Calculated properties

Ca3N2 in R-3c, neutral N vacancy, N-rich / DFT (r2SCAN) / formation energy E_f 2.44 eV